Compound & Space group & Case & Method & Remark & Result & experiment \\
\hline
AuAsO$_{2}$ & No. 5 & - & r2SCAN+rVV10 & - & average on-site harmonic force constant for gold 182 N/m; average on-site harmonic force constant for arsenic 535 N/m; average on-site harmonic force constant for oxygen 256 N/m & - \\
Hf$_{2}$ZnAl$_{3}$ & No. 166 & - & r2SCAN & - & average interband ε₂ between 800 and 2500 nm 29 & - \\
Sc4PdGa2Al & R-3m & - & r2SCAN & - & volume-normalized absorption cross section of a small nanosphere in water (400–700 nm) 16 μm²/μm³; volume-normalized absorption cross section of a small nanosphere in water (700–1350 nm) 5.7 μm²/μm³ & - \\
TiPoO$_{4}$ & No. 15 & - & r2SCANh & without LO-TO splitting & highest Γ-point phonon frequency 702 cm⁻¹ & - \\
FrAgF5 & C2/m & - & HISS & - & N(E) within ~0.2 eV of E$_{F}$ 0.058 states/eV per atom & - \\
Ga$_{2}$AlTe$_{3}$ & No. 12 & - & r2SCAN+rVV10 shifted to the HSE06 gap & - & calculated offset of the absorption onset above the band gap 0.33 eV; threshold energy for direct absorption of 10 per micrometer 2.77 eV; direct optical absorption coefficient α at λ = 589 nm 1.5 per μm; η$_{max}$ of an ideal 0.5 μm thick solar cell (direct transitions only) 22.6 % & - \\
Ir(111)/ScPO$_{4}$(100) (zircon type) & - & - & r2SCAN+rVV10 & this method failed a lab check: a work of adhesion's change between two substrates & work of interfacial separation per unit area 0.68 J/m2; adhesion energy W$_{ad}$ (capped at twice the metal's surface energy) 0.68 J/m2; contact angle θ 140 deg & - \\
Rb$_{4}$Ge(P$_{2}$S$_{6}$)$_{2}$ & No. 15 & - & r2SCAN+rVV10 shifted to the HSE06 gap & - & real part of the refractive index for E ∥ b at 589 nm 2.11; index of refraction at 5° to the a-axis for a wavelength of 589 nm 2.22; refractive index n for 589 nm light polarised almost normal to the a–b plane 2.32 & - \\
C$_{6}$H$_{18}$N$_{8}$O$_{6}$Te$_{2}$ & No. 2 & - & rVV10 & - & E$_{form}$ -0.47 eV atom⁻¹ & - \\
magnesium orthosilicate & No. 36 & p-type conduction & HSE06 + SOC & - & Seebeck coefficient at 600 K and a carrier concentration of 1e+18 cm⁻³ 794 μV K⁻¹; Seebeck coefficient at 600 K and a carrier concentration of 1e+19 cm⁻³ 596 μV K⁻¹; Seebeck coefficient at 600 K and a carrier concentration of 1e+20 cm⁻³ 398 μV K⁻¹; Seebeck coefficient at 600 K and a carrier concentration of 1e+21 cm⁻³ 204 μV K⁻¹ & - \\
Ca$_{5}$Ag$_{2}$Ga & No. 140 & - & r2SCAN & - & bare Drude plasma energy 2.62 eV; lowest plasmon energy 10.33 eV; LSPR quality factor −ε′/ε″ (λ = 633 nm) 1.0; opaque-surface solar absorptance α$_{sol}$ 31 %; VLT (10 nm film) 42 %; hyperbolic window width 0.00 eV & - \\
PdInBi & No. 216 & - & r2SCAN & - & reflectance at a wavelength of 450 nm 58 %; reflectance at a wavelength of 550 nm 67 %; reflectance at a wavelength of 633 nm 67 %; reflectance at a wavelength of 650 nm 67 % & - \\
LaZrAs$_{2}$ & No. 166 & - & r2SCAN & - & V$_{zz}$(La) -0.29 ×10²¹ V/m²; La-site field-gradient asymmetry parameter 0.00; La NQCC (absolute value) 1.46 MHz; highest ν$_{NQR}$(La) 0.313 MHz; V$_{zz}$(Zr) -1.86 ×10²¹ V/m²; Zr-site field-gradient asymmetry parameter 0.00 & - \\
β-beryllium oxide & - & free carriers (electrons) & HSE06 + SOC & - & peak τ-scaled power factor σS²/τ at room temperature 3.2 ×10¹⁰ W/(m K² s); peak τ-scaled power factor σS²/τ at 600 K 8.7 ×10¹⁰ W/(m K² s); peak τ-scaled power factor σS²/τ at 900 K 16 ×10¹⁰ W/(m K² s) & - \\
CaIn & No. 139 & - & r2SCAN & - & electron-phonon resistivity at 300 K 25.2 μΩ cm & - \\
YMg$_{9}$Ag$_{3}$ & No. 12 & - & r2SCAN & - & Fermi-level DOS projected onto Y 4d orbitals (per eV per Y atom) 2.09; Fermi-level DOS projected onto Ag 4d orbitals (per eV per Ag atom) 0.042 & - \\
Pd$_{7}$Ga$_{3}$ & No. 12 & neutral point defect Vac$_\text{Pd}$, 4i site at (0.21, 0, 0.64), Pd-rich conditions & r2SCAN & - & unrelaxed E$_{form}$ 1.44 eV; ΔM$_{tot}$ 0.0 Bohr magnetons & - \\
NiSc3O6 & R-3 & - & HSE06 & - & atomic volume 11.2 Å^3/atom & - \\
C$_{5}$H$_{5}$CuN$_{6}$O & No. 14 & - & r2SCAN+rVV10 & - & calculated electronic band gap 0.41 eV & - \\
Cs2Ag2NpSe4 & C2/m & - & r2SCAN+rVV10 & - & electron DOS effective mass 6.8 m_e; electron effective density of states (Nc) at room temperature 4.4e+20 cm^-3; spacing of the two lowest conduction bands in the spin channel of the CBM 0.01 eV; hole eff. mass 1.2 m_e; hole DOS effective mass 2.9 m_e; N$_{v}$ at room temperature 1.3e+20 cm^-3 & - \\
Ag3IrBr8 & R-3m & - & r2SCAN+rVV10 & - & reflectance dip wavelength 620 nm; reflectivity at the dip 10 % & - \\
cobalt dioxide & No. 12 & - & r2SCAN+U & - & mean Bader effective charge Q$_{B}$ of Co 1.67 e; mean Bader effective charge Q$_{B}$ of O -0.84 e & - \\
Sb$_{3}$O$_{6}$TeCl & No. 8 & - & r2SCAN + SOC & - & magnitude of the valence-band spin splitting 0.00 meV; spin splitting Δ$_{CB}$ 260 meV & - \\
cobalt pyrophosphate & No. 2 & - & PBEsol+U & - & ε(0) 10.1 & - \\
HfTe$_{3}$(001) on a CaTe(100) substrate & - & - & r2SCAN+rVV10 & - & shortest film–substrate distance 3.61 Å; interface dipole Δ 0.16 eV & - \\
ordered In$_{2}$STe$_{1.5}$Se$_{0.5}$ & No. 1 & - & r2SCAN & - & electron effective mass m* 0.17 m_e & - \\
Ta2Mo3 & I4/mmm & - & r2SCAN & - & net spin moment 0.00 μB per atom & - \\
Al3InO6 & C2/m & - & HSE06 & doubtful: the cell and its end members may not have kept one structure & energy of mixing ΔE$_{mix}$ (reference states: Al$_{2}$O$_{3}$ and In$_{2}$O$_{3}$, both in space group P63/mmc) 93.18 meV atom⁻¹ & - \\
TiW$_{7}$(101) & No. 123 & terminated by half a plane of TiW, with 2 W beneath & r2SCAN & - & E$_{vac}$ − E$_{F}$ 3.97 eV & - \\
spinel LiCrGeO$_{4}$ & No. 74 & - & r2SCAN+U & - & energy above hull (E$_{hull}$) 0.0 meV atom⁻¹; mass per unit volume 4.68 g cm⁻³ & LiCrGeO4 (spinel, Fd-3m): density = 4.72 g/cm³ (X-ray density) \\
La$_{2}$Pd & No. 62 & - & r2SCAN & - & CIELAB lightness L* 81; a* value 1; CIELAB b* 8; chroma (C*$_{ab}$) 9 & - \\
chalcopyrite BeSnAs$_{2}$(001) & - & - & r2SCAN+rVV10 & - & γ$_{surf}$ 1.08 J/m2 & - \\